{"formula": "BaVOF4", "sg": "Fdd2", "xc": "r²SCAN+U", "mean on-site interatomic force constant (IFC) for Ba [N/m]": 84, "mean on-site interatomic force constant (IFC) for V [N/m]": 580, "mean on-site interatomic force constant (IFC) for O [N/m]": 285, "mean on-site interatomic force constant (IFC) for F [N/m]": 114}
{"formula": "Y2IrCu", "sg": "Fm-3m", "xc": "r²SCAN", "L* value": 69, "a*": 5, "b* coordinate in CIELAB colour space": -1, "CIELAB chroma C*": 5}
{"formula": "Ca3ZrTi2(BO3)6", "sg": "P-3", "case": "neutral O vacancy, O-rich chemical potentials", "xc": "r²SCAN", "energy of formation [eV]": 6.22}
{"formula": "Li8TcO6", "sg": "R-3", "xc": "r²SCAN", "theoretical Eg [eV]": 2.15}
{"formula": "AgHg2GaSe2S2", "sg": "Cm", "xc": "r²SCAN+SOC", "formation energy from the elements [eV/atom]": -0.37}
{"formula": "La2InBi5", "sg": "Cmmm", "case": "(110) slab, terminated by a half-occupied layer of InBi, with Bi beneath", "xc": "r²SCAN+rVV10", "surface relaxation Δz of the outer In atoms (relative to the slab center, outward positive) [Å]": -0.40, "surface relaxation Δz of the outer Bi atoms (relative to the slab center, outward positive) [Å]": -0.13}
{"formula": "Bi2GeS4", "sg": "R-3m", "xc": "HSE06 + SOC", "ratio of electrical conductivity to relaxation time at 600 K without doping [×10¹⁸ per Ω m s]": 0.0060, "ratio of electrical conductivity to relaxation time at 900 K without doping [×10¹⁸ per Ω m s]": 0.12}
{"formula": "C14H17NO5", "sg": "P21", "xc": "r²SCAN+rVV10 shifted to the HSE06 gap", "photon energy hν at the 1 per micron onset of direct absorption [eV]": 3.91, "theoretical optical absorption onset relative to Eg [eV]": 0.16, "photon energy hν at the 10 per micron onset of direct absorption [eV]": 5.81, "direct absorption coefficient at 589 nm [per μm]": 0.00, "theoretical maximum power conversion efficiency of a 0.5 μm thick solar cell from direct absorption [%]": 0.1}